First-principles data

DFT-r2SCAN run on K4Sr4PtTi3Ru4O24 (space group P-43m) finished: magnetization M = 0.1 μB per atom
r2SCAN + spin-orbit coupling run on BiSc3S6 (space group P2_1/m) finished: VB spin splitting = 0.00 meV, linear-in-k valence-band spin-splitting parameter = 0.00 eV Å, conduction band spin-splitting energy = 0.00 meV, spin-splitting parameter α of the conduction band = 0.00 eV Å